With r2SCAN, we obtain for WTa11Si24(010) [C2] a surface energy γ of 2.42 J/m2.